At the G₀W₀@r²SCAN level, thortveitite-type Ca2As2O7 in C2/m shows a theoretical band gap by G0W0 of 6.98 eV.
According to G₀W₀@r²SCAN, CdAs2 in I4122 has a theoretical band gap by G0W0 of 0.94 eV. Experiment gives CdAs2 (I4122) a band gap of 1.0 eV (298 K).